Calculated properties

compound & symmetry & system & theory & volume [Å³ per atom] \\
\hline
WHfN$_{2}$ & P-6 & (10-10) plane strained biaxially by -1.6% & r²SCAN & 11.3 \\
AlNi$_{4}$Ca$_{2}$P$_{3}$ & P-4m2 & - & r²SCAN & 14.5 \\